Cr3SnN [P-4m2, no. 115] by DFT-r2SCAN -> root mean square atomic displacement (Cr, ∥ c, 298 K) 0.083 angstrom, √⟨u_⊥c²⟩ of Cr at 298 K 0.088 angstrom, root mean square atomic displacement (Sn, ∥ c, 298 K) 0.085 angstrom, √⟨u_⊥c²⟩ of Sn at 298 K 0.080 angstrom, root mean square atomic displacement (N, ∥ c, 298 K) 0.070 angstrom, √⟨u_⊥c²⟩ of N at 298 K 0.076 angstrom
YMg14Bi [Amm2, no. 38] by DFT-r2SCAN -> per-atom electron population of the occupied Y(4d) states 3.0, DOS-weighted average of E − E_F over occupied Y 4d states -1.57 eV, per-atom electron population of the occupied Bi(6s) states 1.8, DOS-weighted average of E − E_F over occupied Bi 6s states -11.63 eV, per-atom electron population of the occupied Bi(6p) states 4.3, DOS-weighted average of E − E_F over occupied Bi 6p states -3.35 eV
HfNb2WN4 [P-6m2, no. 187], v_W^0, 32-atom host supercell by AM05 -> density of states within about 0.4 eV of the Fermi energy 0.306 states/eV per atom
CaZr0.5Ge0.5O3/Ba0.5Sr0.5TiO3 on CaZr0.5Ge0.5O3(001) by a dielectric-dependent hybrid + spin-orbit coupling (remark: this method failed a lab check: barrier for electrons) -> conduction band offset ΔE_c (positive if lower in the first layer) -2.47 eV